Computed values

At the r2SCAN level, orthorhombic La₃BiO₄Cl₄ in Amm2, No. 38 shows a formation energy of -2.99 eV per atom. According to r2SCAN, C15 Laves phase CeRh₂ has a formation energy of -0.75 eV per atom. At the PBEsol level, triclinic Sr₂HfBiO₆ in P1̄, No. 2 (remark: doubtful: it relaxed to a cell whose proportions differ from the given one's by over 8%) shows a formation energy of -2.66 eV per atom. At the r2SCAN+rVV10 level, tetragonal Hg₂GeSe₄ in I4̄, No. 82 shows a formation energy of -0.29 eV per atom. At the r2SCAN level, orthorhombic ScTi₂PtN in Cmcm, No. 63 shows a formation energy of -1.29 eV per atom. At the r2SCAN level, alpha-zinc diphosphide shows a formation energy of -0.33 eV per atom. When it is measured, the formation enthalpy is -101.7 kJ/mol, or -0.3513 eV/atom (tetragonal, 298 K). According to r2SCAN+U, triclinic MgMn₄Si₈O₂₂ in P1̄, No. 2 has a formation energy of -2.78 eV per atom. At the r2SCAN level, monoclinic Na₄V₂O₇ in C2/m, No. 12 shows a formation energy of -2.38 eV per atom. When Na4V2O7 (hexagonal) is measured, the formation enthalpy is -2919 kJ/mol (298 K). At the PBEsol level, Ti2MnRh2CoAl2 in P-4m2 shows a formation energy of -0.77 eV per atom. According to r2SCAN+rVV10, monoclinic YIn₂GaS₆ in C2/c, No. 15 has a formation energy of -1.11 eV per atom. According to PBEsol, tetragonal Cu₂InBSe₄ in I4̄, No. 82 has a formation energy of -0.24 eV per atom. At the r2SCAN+rVV10 level, monoclinic Rb₃SmP₂S₈ in P2₁, No. 4 shows a formation energy of -1.28 eV per atom.